DFT results

- W3V in Fm-3m: PET-OMAD-S (machine-learned potential) compression modulus 266 GPa
- CsNaFeO3 in Cmcm: r2SCAN+U calculated density 4.71 g cm⁻³, energy above the lowest-energy combination of other phases 56 meV per atom
- Na2HgS2 in I4/mmm: DFT (PBEsol) lowest optical phonon frequency at Γ (imaginary shown as negative) 14.19 cm⁻¹, ⟨ε_∞⟩ 4.072, n_∞ (orientational average) 2.018
- PbHfS3 in Pnma, (010) surface, 7.6 Å film: SevenNet-0 (machine-learned potential) surface energy γ 0.45 J/m²
- Li2NiMnO4 in C2/m: r2SCAN+U maximum local magnetic moment 2.66 μ_B, volume magnetization μ_0M 0.00 T, ferromagnetic stabilization energy relative to the lowest competing magnetic order -25 meV per magnetic atom
- V2OCl2 in P-3m1: r2SCAN+rVV10 maximum local magnetic moment 2.08 μ_B, volume magnetization μ_0M 0.00 T, ferromagnetic stabilization energy relative to the lowest competing magnetic order -336 meV per magnetic atom
- B2PSb in P-4m2, at 8 GPa: DFT (PBEsol) lowest optical phonon frequency at Γ (imaginary shown as negative) 196.5 cm⁻¹, average κ_L at room temperature 247.6 W/(m·K), in-plane (⊥ c) lattice thermal conductivity at room temperature 285.0 W/(m·K), κ_L along the c axis at room temperature 172.8 W/(m·K), isotropic average of the lattice thermal conductivity tensor at room temperature in the absence of isotopic disorder 327.2 W/(m·K)
- BiSbS2I2 in Pmn2_1: DFT (r2SCAN) high-frequency dielectric constant 8.87